Within DFT (r2SCAN), CaSi3 (No. 139) is found to have a cell volume V of 593.3 Å³ and a number of formula units Z of 8.
bcc Ru was studied in DFT (r2SCAN), where its unit cell volume (2 atoms) equals 27.98 Å³.
Within DFT (r2SCAN), Zr2V2N3 (No. 12) is found to have a conventional cell volume (Z = 2) of 163.0 Å³.
Within DFT-PBE, InB2AlP4 (No. 38) is found to have a conventional cell volume of 546.7 Å³, a number of formula units Z of 4 and a volume per atom of 17.09 Å³.
Within DFT (r2SCAN), CaPdGaGe2 (I4mm) is found to have a unit-cell volume of 197.5 Å³ and a number of formula units Z of 2.
SnGeSi2O8 (No. 35) was studied in DFT (LDA), where its volume of the unit cell equals 219.7 Å³ and its number of atoms in the cell equals 24.
Within DFT (r2SCAN), Li2PoO4 (No. 91) is found to have a unit cell volume (Z = 4) of 327.9 Å³ and a volume per atom of 11.71 Å³.
K2CoPtF6 (No. 123) was studied in DFT-PBEsol, where its conventional cell volume (10 atoms) equals 146.7 Å³.
Within MACE-MPA-0 (machine-learned potential), LaLi2BiS4 (P2/m) is found to have a cell volume (Z = 1) of 180.0 Å³.
GeP3 (No. 166) was studied in DFT (r2SCAN), where its cell volume V (hexagonal axes) equals 438.5 Å³ and its number of atoms in the cell equals 24.
Within SevenNet-l3i5 (machine-learned potential), BaCaZn2Sn2 (Cm) is found to have a volume of the conventional unit cell of 338.2 Å³, a number of atoms in the cell of 12 and a volume per atom of 28.18 Å³.
Within WC, YZrBi (No. 139) is found to have a volume of the unit cell of 309.9 Å³ and a number of formula units Z of 4.
Ir8Ni (No. 139) was studied in DFT-PBEsol, where its cell volume V (Z = 2) equals 247.6 Å³.
Within DFT-PBEsol, Cs4Zn3CdAs4 (No. 121) is found to have a cell volume V of 680.6 Å³ and a number of formula units Z of 2.
Ca2MnO4 (No. 139) was studied in DFT (r2SCAN), where its cell volume V equals 160.3 Å³ and its number of formula units Z equals 2.
Within hybrid DFT (HSE06), Ba3Fe2PbO9 (No. 164) (remark: not the ground state) is found to have a unit-cell volume of 199.1 Å³ and a number of atoms in the cell of 15.
MgRh2RuO6 (R3) was studied in DFT (r2SCAN), where its unit cell volume (hexagonal axes) equals 314.7 Å³ and its number of atoms in the cell equals 30.
Within PET-OMat-S (machine-learned potential), HfMo3N4 (No. 221) is found to have a conventional cell volume of 84.37 Å³ and a number of atoms in the cell of 8.
Hf5ZrZn2P2 (Cm) was studied in DFT-PBEsol, where its unit cell volume (20 atoms) equals 372.9 Å³.
AgHgSBr (No. 26) was studied in DFT (r2SCAN), where its conventional cell volume equals 219.4 Å³ and its number of atoms in the cell equals 8.
CdPtBr5 (No. 15) was studied in r2SCAN+rVV10, where its volume of the unit cell (28 atoms) equals 781.8 Å³.
Zn4MnS5 (P3m1) was studied in DFT (r2SCAN), where its volume of the unit cell equals 399.0 Å³ and its number of atoms in the cell equals 20.
fcc Ir (Fm-3m) was studied in DFT-PBE, where its unit-cell volume (4 atoms) equals 58.15 Å³.
Within DFT (r2SCAN), Y2Cu2Zn (Immm) is found to have a volume of the unit cell (10 atoms) of 195.5 Å³.
PtInAl (No. 129) was studied in DFT (r2SCAN), where its cell volume equals 116.7 Å³ and its number of atoms in the cell equals 6.
Within DFT (r2SCAN), pyrochlore Tb2Ti2O7 is found to have a unit cell volume of 1036 Å³ and a number of formula units Z of 8.
Ge2I3Br (R-3m) was studied in r2SCAN+rVV10, where its unit cell volume (hexagonal axes) equals 1237 Å³, its number of formula units Z equals 6 and its volume per atom equals 34.35 Å³.
Within DFT-PBEsol, CuAl3 (No. 221) is found to have a unit-cell volume of 58.87 Å³ and a number of formula units Z of 1.
Mg3Rh2IrIn3 (No. 189) was studied in DFT (r2SCAN), where its cell volume equals 157.0 Å³ and its number of formula units Z equals 1.
Within DFT (r2SCAN), Fe31P (No. 225) is found to have a cell volume V (128 atoms) of 1489 Å³.
SnAl2HfO6 (P4/mmm) was studied in PET-OMAD-S (machine-learned potential), where its volume of the conventional unit cell equals 99.76 Å³ and its number of formula units Z equals 1.
Co3NiSi8 (No. 65) was studied in DFT-PBEsol, where its cell volume equals 301.5 Å³ and its number of formula units Z equals 2.